formula  symmetry  functional  ε_1 at 633 nm  ε″(633 nm)
FeNi₆Pd  #123  r2SCAN meta-GGA  -14  27
YbPdTl  #189  r2SCAN meta-GGA  -12  16
Sb₃Te  #166  r²SCAN+rVV10  -37  11
BaNi2SbAs  P4/nmm  r2SCAN meta-GGA  -2.3  7.9
HfNbGa₆  #123  r2SCAN meta-GGA  18  23
Eu2PtSi3  P6/mmm  r2SCAN meta-GGA  6.0  11
Ca2Ir3AgGe4  P-4m2  r2SCAN meta-GGA  -11  9.9
FeNiPt₂  #123  r2SCAN meta-GGA  -3.9  33
BaAu2Sn2  I4/mmm  r2SCAN meta-GGA  -10  14
Tm₃Sb  #86  r²SCAN+rVV10  -0.72  14
Sc₈C₃NS₃  #166  r2SCAN meta-GGA  8.4  6.7
ZrTiCS  #187  r2SCAN meta-GGA  1.2  12
V₂WAl  #123  r2SCAN meta-GGA  8.2  28
Sc3IrPd2  P4/mmm  r2SCAN meta-GGA  -3.8  9.1
BaLa₂YRu  #123  r2SCAN meta-GGA  2.3  17
LaIrZn₃  #63  r2SCAN meta-GGA  -8.2  18
Zr₃NiIr₂GaAl₂  #38  r2SCAN meta-GGA  5.4  25
MgAu₃  #194  r2SCAN meta-GGA  -17  6.4
Hf₃Zr₄TaN₈  #166  r2SCAN meta-GGA  -17  2.7
La₂RhAl₃  #166  r2SCAN meta-GGA  -5.3  23
BaAuP  #194  r²SCAN+rVV10  13  9.4
SrMgCuZn₂  #44  r2SCAN meta-GGA  -15  6.5
La₂Zn₂Sn  #127  r2SCAN meta-GGA  -5.2  27
La₃Ni₄Cu₂  #12  r2SCAN meta-GGA  -2.0  24
Au₂Zn₂Sn  #127  r2SCAN meta-GGA  -32  21
SrNiCuAl5  Imm2  r2SCAN meta-GGA  4.5  26
RhIrIn₄  #123  r2SCAN meta-GGA  -1.0  6.1
LaCo2B2N  I4/mmm  r2SCAN meta-GGA  2.6  21
MgCu₂Au₈  #12  r2SCAN meta-GGA  -12  6.4
Nd₃MnBi₅  #193  r²SCAN+rVV10  4.0  22
Pd₃GeAs  #26  r2SCAN meta-GGA  -4.2  17